B1 C2 Li1 Mg2 (space group P42/mnm) | PBE | conventional cell volume: 142.2 Å³ | number of atoms in the cell: 12
Al1 La1 Nb2 O8 (space group C2) | SevenNet-l3i5 (machine-learned potential) | conventional cell volume: 287.3 Å³ | number of atoms in the cell: 24
Na1 Nb1 Se4 Ta1 (space group P3m1) | optB86b-vdW | conventional cell volume (7 atoms): 152.5 Å³
Fe1 Mg1 O4 (space group P2/c) | r2SCAN | conventional cell volume: 117.7 Å³ | number of atoms in the cell: 12 | volume per atom: 9.810 Å³
Si1 Te1 Zr1 (space group P4/nmm) | PET-OMAD-S (machine-learned potential) | conventional cell volume: 125.1 Å³ | number of atoms in the cell: 6
ordered Cd0.5Hg0.5Te (space group Pmc21) | Stillinger-Weber (force field) | conventional cell volume (8 atoms): 270.7 Å³
SrGa2P2 (space group P63/mmc) | PBEsol | conventional cell volume (Z = 2): 219.0 Å³ | volume per atom: 21.90 Å³
Ag4 Sn1 Te4 (space group I-42m) | PET-OMat-S (machine-learned potential) | conventional cell volume: 553.7 Å³ | number of formula units Z: 2
B1 Rh2 (space group Pnnm) | PBEsol | conventional cell volume: 70.45 Å³ | number of formula units Z: 2
Sr2YOsO6 (space group P21/c) | r2SCAN | conventional cell volume (Z = 2): 275.6 Å³
Ca3 O11 S2 Te1 (space group P1) | r2SCAN | conventional cell volume (Z = 1): 242.1 Å³
Ni3 Ru1 Si8 (space group P4/mmm) | MACE-MPA-0 (machine-learned potential) | conventional cell volume: 166.4 Å³ | number of formula units Z: 1
Bi1 F1 Se2 Sr1 (space group P4/nmm) | rVV10 | conventional cell volume: 259.8 Å³ | number of formula units Z: 2
Mo1 Pd9 Zn2 (space group P4/mmm) | r2SCAN | conventional cell volume: 175.8 Å³ | number of formula units Z: 1
C2 Si1 (space group P-3m1) | r2SCAN | conventional cell volume (Z = 2): 54.81 Å³
Be1 K4 P2 (space group R-3m) | PBE | conventional cell volume (hexagonal axes): 687.2 Å³ | number of atoms in the cell: 21
ordered Hf0.75Ti0.25N (space group Cmmm) | PBEsol | conventional cell volume: 175.1 Å³ | number of atoms in the cell: 16 | volume per atom: 10.94 Å³
K4P2O6·4H2O (space group Cc) | r2SCAN | conventional cell volume (96 atoms): 1164 Å³ | volume per atom: 12.13 Å³
Ag1 In5 Te3 (space group P-62m) | PBEsol | conventional cell volume: 246.3 Å³ | number of formula units Z: 1
Ag1 As1 Li2 Te4 (space group I-42m) | PBEsol | conventional cell volume (16 atoms): 467.5 Å³ | volume per atom: 29.22 Å³
Cd6 Pt1 Rh2 (space group P-3m1) | r2SCAN (remark: doubtful) | conventional cell volume: 161.1 Å³ | number of formula units Z: 1
Mn2 O4 W1 (space group P21/c) | r²SCAN+U | conventional cell volume: 159.0 Å³ | number of formula units Z: 2
CuCdO2 (space group C2/m) | r²SCANh | conventional cell volume: 94.48 Å³ | number of formula units Z: 2
Ga3 Na3 Se8 Si1 (space group P-1) | r²SCAN+rVV10 | conventional cell volume: 765.3 Å³ | number of atoms in the cell: 30 | volume per atom: 25.51 Å³